compound & symmetry & system & functional & remark & result \\
\hline
Sr₂Cu₃In & Fmmm & - & r2SCAN & - & interband ε2 (3 eV) 6.1; interband ε2 (5 eV) 2.6 \\
LiScC & F4̄3m & - & r2SCAN & - & nearest neighbours (Li–C) 2.30 Å; nearest neighbours (Sc–C) 2.30 Å \\
diamond cubic Si & Fd3̄m & substitutional silver atom & r2SCAN with HSE06 band edges & - & zero phonon line (electron capture at charge +1) 0.68 eV; relaxation energy (electron capture at charge +1) 0.12 eV; mean phonon energy (electron capture at charge +1) 36 meV; lower bound on the Huang Rhys factor (electron capture at charge +1) 3.4; classical barrier to nonradiative capture (electron capture at charge +1) 0.65 eV; emission peak if radiative (electron capture at charge +1) 0.56 eV \\
GdPS & Pnma & 600 K & r2SCAN & - & lattice thermal conductivity (a) 3.4 W/(m K); lattice thermal conductivity (b) 4.3 W/(m K); lattice thermal conductivity (c) 1.7 W/(m K) \\
CsRb₂NbSe₃Te & Cm & - & PBEsol & - & mean electronic relative permittivity 4.529; long-wavelength refractive index (mean over directions) 2.128 \\
Ga₂GeO₅ & C2/c & - & PBEsol & - & theoretical smallest direct gap 1.740 eV \\
Cd4Al6O12Te & I-43m & - & r2SCAN & signs depend on the cell's orientation & ions' part of the Pockels coefficient (r41) 1.51 pm/V \\
rock-salt MgO(100) grown on monoclinic Ga₂O₃(100) & - & - & r2SCAN+rVV10 & - & work of separation 2.13 J/m²; shortest distance across 2.03 Å; interface dipole -1.29 eV \\
(010) NaNiO₂ surface & P2₁/c & thickness t = 7.5 Å & PBEsol & - & surface energy 1.09 J/m² \\
AlSiCN & P3m1 & - & derived from AMSET without the carriers' screening of phonons (r2SCAN's bands fitted to HSE06's, with spin-orbit coupling), and from the phonons' Boltzmann equation (r2SCAN+rVV10) & - & peak figure of merit with holes at 900 K for the lattice scaled from 300 K 0.0148 \\
Ga3AlN4 & Cm & - & r2SCAN & signs depend on the cell's orientation & ions' part of the Pockels coefficient (r11) 0.52 pm/V; ions' part of the Pockels coefficient (r51) 0.75 pm/V; ions' part of the Pockels coefficient (r21) -0.54 pm/V; ions' part of the Pockels coefficient (r13) 0.62 pm/V; ions' part of the Pockels coefficient (r33) -0.42 pm/V \\
Rh2AuSn & Fm-3m & 119Sn Mössbauer spectrum & r2SCAN & - & isomer shift against CaSnO3 or SnO2 (Sn) 1.42 mm/s; quadrupole splitting (Sn) 0.00 mm/s \\
Ni8Ga2Si & C2/m & - & r2SCAN & - & width of hyperbolic range 0.00 eV; mean interband ε2 from 800 to 2500 nm 41 \\
C10H8Br2Cl2CuN2 & P21/c & - & r2SCAN+rVV10 & - & electrons per atom (filled shells, C 2p) 2.8; band centre from the valence band top (filled shells, C 2p) -5.56 eV; electrons per atom (filled shells, Br 4p) 5.0; band centre from the valence band top (filled shells, Br 4p) -2.73 eV; electrons per atom (filled shells, Cl 3p) 5.6; band centre from the valence band top (filled shells, Cl 3p) -1.73 eV \\
(011) CsCuBr₃ surface & C222₁ & outermost layer Br, subsurface Cu (out of CuBr), half a plane of Br, Br (out of CuBr) and Br & r2SCAN+rVV10 & - & surface energy 0.29 J/m² \\
Cr₃Ir & Pm3̄n & - & r2SCAN + spin-orbit coupling & - & orbital moments (spins along [1 −1 −1], Cr) 0.011 μB \\
Sc₅Au₄Ga & P4/mmm & - & r2SCAN & - & shear modulus 39.6 GPa; Young's modulus 106 GPa; Poisson ratio 0.34; density 9.33 g/cm³; hydrostatic bulk modulus 109 GPa; universal anisotropy index 1.0 \\
B2 TbMg(100) grown on tetragonal TiAl(001) & - & - & r2SCAN+rVV10 & - & work of separation 2.61 J/m²; shortest distance across 2.83 Å; contact potential -1.80 eV \\
Na₃MnSb₂Se₆ & C2/m & - & r2SCAN & - & volume 24.4 Å³ per atom \\
Fe₂(C₂O₄)(HPO₄)₂·4H₂O & P2₁/c & - & r2SCAN+U+rVV10 & - & hole mass (at 12° from [101]) 19 m_e; hole mass (along b) 25 m_e \\
YFe₄Al₈ & I4/mmm & - & r2SCAN & without LO-TO splitting & top optical phonon 387 cm⁻¹ \\
RbNaS & P4/nmm & - & r2SCAN+rVV10 & - & nearest neighbours (Na–S) 2.80 Å; nearest neighbours (Rb–S) 3.33 Å \\
YbCrPoO6 & P-31c & - & r2SCAN & - & sizes of spin moments (with spin-orbit coupling, Yb) 0.78 μB; sizes of spin moments (with spin-orbit coupling, Cr) 2.05 μB \\
AgAlCr₄Se₈ & F4̄3m & - & r2SCAN & - & effective density of valence states at 300 K 1.4e+20 per cm³; distance to the next valence band of its spin 0.00 eV; distance to the valence top of the other spin 0.03 eV \\
AlGaAs₂(110) covered by ZrC & - & - & r2SCAN with HSE06 band edges & this method failed a lab check: a barrier's change between two contacts on one III–V crystal; this method failed a lab check: a barrier's change between two nitrides or other such compounds on Si or Ge & electron barrier 0.622 eV; hole barrier 1.12 eV \\
Si₃GeS₄Se₄ & P1 & - & LDA & doubtful & hole mass (harmonic mean over directions) 1.703 m_e \\
Se₂S & P2₁ & - & r2SCAN+rVV10 & - & gap slope with pressure -137 meV/GPa; theoretical gap slope with log volume 1.74 eV; theoretical least direct gap slope with log volume 1.74 eV; hydrostatic bulk modulus 12.7 GPa \\
(201) Mo₅IrB₄ surface & P4/m & - & r2SCAN & - & work function 4.79 eV \\
Ca₅SnBr₄ & I4/m & - & r2SCAN & - & bulk modulus 27 GPa \\
Ca₂Mg₃In & R3̄m & - & r2SCAN & - & mean Bader basin volume (Ca) 17.5 Å³; mean Bader basin volume (Mg) 21.4 Å³; mean Bader basin volume (In) 54.3 Å³ \\
Li₂Be₂S₃ & R3̄m & - & HSE06+D3 & - & energy of formation -1.14 eV per atom \\
BaMg₃(CO₃)₄ & R32 & - & r2SCAN & without LO-TO splitting & top optical phonon 1546 cm⁻¹ \\